1. tetragonal ZrPd6Cu in P4/mmm: r2SCAN mean atomic volume 15 A^3/atom
2. hexagonal gallium monosulfide in P-6m2, hole carriers: HSE06 + spin-orbit coupling Seebeck coefficient S at T = 600 K and doping concentration 1e+18 cm⁻³ 577 uV/K, Seebeck coefficient S at T = 600 K and doping concentration 1e+19 cm⁻³ 379 uV/K, Seebeck coefficient S at T = 600 K and doping concentration 1e+20 cm⁻³ 187 uV/K
3. tetragonal Cs2TlVSe4 in I-42m: PBEsol minimum optical phonon frequency ω_min at the Γ point (imaginary modes negative) 31.54 cm-1
4. tetragonal Ta2VMo in P4/mmm: r2SCAN average Bader charge of Ta 0.20 e, average Bader charge of V 0.27 e, average Bader charge of Mo -0.66 e